Task: estimate the r2SCAN+rVV10 result for NiP2Se7 [C2, no. 5].
Answer: total spin moment per formula unit 0.00 μB

Q: What does r2SCAN give for GdO2 [C2/m]?
A: The total spin moment per formula unit is 0.00 μB.

Q: What does PBE give for CaTiAsI [Pmm2, no. 25] (remark: another spin order may be lower)?
A: The total spin moment per formula unit is 2.0 μB.

Q: What does HSE06 give for Mg2V3O8 [P63mc, no. 186]?
A: The total spin moment per formula unit is 3.00 μB.

Q: What does r2SCAN give for ZrNb3C4 [I4/mmm]?
A: The total spin moment per formula unit is 0.00 μB.

Q: What does r2SCAN give for Ni3SiH [Pm-3m, no. 221]?
A: The total spin moment per formula unit is 0.00 μB.

Q: What does r2SCAN+rVV10 give for α-TiNI?
A: The total spin moment per formula unit is 0.00 μB.

Task: estimate the r2SCAN+rVV10 result for Ba3WO3N2 [Cc].
Answer: total spin moment per formula unit 0.00 μB

Q: What does HSE06 give for BaCo2Sn2 [I4/mmm, no. 139] (remark: doubtful: the cell isn't fully relaxed; another spin order may be lower)?
A: The total spin moment per formula unit is 4.59 μB.

Q: What does BEEF-vdW give for CeP5 [P21/m, no. 11] (remark: other calculations of this phase find no net moment)?
A: The total spin moment per formula unit is 1.00 μB.

Task: estimate the r2SCAN result for Ca3FeF8 [Cmcm] (remark: another spin order may be lower).
Answer: total spin moment per formula unit 4.01 μB

Q: What does rev-vdW-DF2 give for BiSe2 [C2/m, no. 12]?
A: The total spin moment per formula unit is 0.00 μB.

Task: estimate the PBEsol result for Y2CoN2 [I4/mmm].
Answer: total spin moment per formula unit 1.11 μB

Task: estimate the r2SCAN result for Tc4N3 [I4/mmm, no. 139].
Answer: total spin moment per formula unit 0.00 μB

Q: What does rev-vdW-DF2 give for half-Heusler LiMgSb?
A: The total spin moment per formula unit is 0.00 μB.

Q: What does AM05+U+SOC give for EuSnSeTe [R-3m, no. 166] (remark: another spin order may be lower)?
A: The total spin moment per formula unit is 6.97 μB.

Task: estimate the rMS-RPBEl result for Cs2NiBr5 [P4/mmm, no. 123].
Answer: total spin moment per formula unit 0.00 μB

Q: What does r2SCAN give for MnGa2Se4 [I-42m, no. 121]?
A: The total spin moment per formula unit is 0.00 μB.

Q: What does PBEsol give for VMoO5 [Amm2] (remark: another spin order may be lower)?
A: The total spin moment per formula unit is 0.60 μB.

Q: What does r2SCAN+rVV10 give for Tl2PdCl4 [P4/mmm, no. 123]?
A: The total spin moment per formula unit is 0.00 μB.

Task: estimate the r2SCAN result for InGe [F-43m, no. 216].
Answer: total spin moment per formula unit 0.00 μB

Task: estimate the r2SCAN result for La2CoPt [Amm2, no. 38].
Answer: total spin moment per formula unit 0.00 μB

Q: What does PBEsol+SOC give for NbFe2 [I4/mmm, no. 139]?
A: The total spin moment per formula unit is 3.54 μB.

Q: What does r2SCAN+rVV10 give for In8CAs7HS31 [P1, no. 1]?
A: The total spin moment per formula unit is 0.00 μB.